Compound; Symmetry; Theory; Result
cubic PbTiO3; Pm-3m; r²SCAN; magnetic moment 0.0 μB/atom
SrSn(010) (Cmcm)/PtSb(10-10) (P63/mmc); -; r2SCAN+rVV10; "work of separation 1.07 J/m²; shortest distance across 3.05 Å; contact potential -2.55 eV"